First-principles data

intermetallic MnFe₆ in C2/m / DFT (r2SCAN) (remark: not the ground state; doubtful: it relaxed to a cell whose proportions differ from the given one's by over 8%) / cell volume V 173.7 Å³ / number of atoms in the cell 14
AsSn₂Te in R-3m / r2SCAN+rVV10 / unit cell volume (hexagonal axes) 679.9 Å³ / number of atoms in the cell 24
AgCuGeTe₄Zn in I-4 / r2SCAN+rVV10 / unit cell volume (16 atoms) 452.6 Å³
Pb₂ScRuO₆ (lead scandium ruthenium oxide) in C2/m / DFT (r2SCAN) / cell volume V 257.4 Å³ / number of formula units Z 2 / volume per atom 12.87 Å³
ZrS in P4/nmm / PET-OMat-S (machine-learned potential) / volume of the unit cell (Z = 2) 72.34 Å³
intermetallic AuInSn₃ in Cc / PET-OMat-S (machine-learned potential) / unit-cell volume (Z = 4) 523.0 Å³
HP1-SiS2 in P21/c / MACE-MPA-0+D3(BJ) (machine-learned potential) / unit cell volume 278.5 Å³ / number of atoms in the cell 12
SmRhIn5 in P4/mmm / DFT (PBEsol) / conventional cell volume 159.2 Å³ / number of formula units Z 1
CsCaAs (cesium calcium arsenide) in P4/nmm / DFT (r2SCAN) / unit cell volume (6 atoms) 223.7 Å³
CuV₂S₄ (copper vanadium sulfide) in Fd-3m / RPBE / cell volume V 996.8 Å³ / number of atoms in the cell 56 / volume per atom 17.80 Å³
RuW3CN3 in P-6m2 / DFT (PBEsol) / volume of the unit cell 80.17 Å³ / number of formula units Z 1
KRbLi₂Te₂ (potassium rubidium lithium telluride) in P4mm / DFT (LDA) / cell volume 171.9 Å³ / number of formula units Z 1
hexagonal Pt₂Si / DFT (r2SCAN) / unit cell volume 131.4 Å³ / number of formula units Z 3
Sr3Ga3TaSi2O14 in P321 / r2SCAN+rVV10 / conventional cell volume 299.7 Å³ / number of atoms in the cell 23
Sr₃Bi₂O₈ (strontium bismuth oxide) in R-3m / PET-MAD-S 1.6 (machine-learned potential) / unit cell volume (hexagonal axes, Z = 3) 661.7 Å³ / volume per atom 16.97 Å³
Cu2HgSnTe3Se in Cm / DFT (r2SCAN) / volume of the unit cell 461.1 Å³ / number of atoms in the cell 16 / volume per atom 28.82 Å³
HfWO₅ (hafnium tungsten oxide) in Pm / DFT (r2SCAN) / cell volume 179.3 Å³ / number of formula units Z 2
AlAs₃In₅N₃ in P3m1 / DFT (r2SCAN) / volume of the conventional unit cell 246.8 Å³ / number of formula units Z 1
hexagonal close-packed Y / DFT (r2SCAN) / unit cell volume (2 atoms) 67.48 Å³
alpha2-AlTi₃ / DFT (LDA) / cell volume (Z = 2) 124.8 Å³
LaGdCuO₄ (lanthanum gadolinium copper oxide) in Pbcm / r2SCAN+U / unit cell volume 370.7 Å³ / number of formula units Z 4
PtPd₂CoSi₄ (platinum palladium cobalt silicide) in Pm / DFT (LDA) / volume of the conventional unit cell (8 atoms) 108.2 Å³ / volume per atom 13.53 Å³
HfZrO4 in P21 / PET-OMat-S (machine-learned potential) / volume of the conventional unit cell (12 atoms) 137.0 Å³ / volume per atom 11.42 Å³
NbSnS3Se in Ima2 / DFT (PBEsol) / unit cell volume 563.2 Å³ / number of formula units Z 4 / volume per atom 23.47 Å³